[r2SCAN+rVV10] Cd2KCs2Br7 in I4/mmm, no. 139: energy above hull (E_hull) = 40 meV/atom, energy of cohesion = 2.83 eV atom⁻¹, ρ_calc = 4.28 g/cc
[vdW-DF2] GaCu2AgSc4(10-10) in R-3m, no. 166, slab thickness = 5.4 Å: near-Fermi-level density of states (DOS, window half-width ≈ 0.2 eV) = 0.948 states/eV per atom
[r2SCAN + spin-orbit coupling] Bi2Ba4O9 in P-1, no. 2, electrons: peak thermoelectric power factor per relaxation time at 300 K = 3.6 ×10¹⁰ W/(m K² s), peak thermoelectric power factor per relaxation time at 600 K = 8.3 ×10¹⁰ W/(m K² s), peak thermoelectric power factor per relaxation time at 900 K = 12 ×10¹⁰ W/(m K² s)
[DFT-r2SCAN] Sc5BSe4 in I4/m, no. 87: interband contribution to ε2 at 3 eV = 5.3, interband contribution to ε2 at 5 eV = 7.3
[DFT-r2SCAN] K3ReClF6 in P4/mbm (remark: has imaginary modes; without LO-TO splitting): maximum zone-center phonon frequency (no LO-TO splitting) = 609 1/cm
[r2SCAN+U] GaCuTlF6 in C2, no. 5: energy above hull (E_hull) = 26 meV/atom, ρ_calc = 5.18 g/cc, heat of formation with spin-orbit effects included = -2.343 eV atom⁻¹
[rVV10] Mo3VS7Se in Cm, no. 8, cell parameters taken from TaMo3S7Se: near-Fermi-level density of states (DOS, window half-width ≈ 0.4 eV) = 0.336 states/eV per atom
[DD-PBE0] AgNCO in P2_1/m, no. 11: calculated VBM–CBM gap = 5.41 eV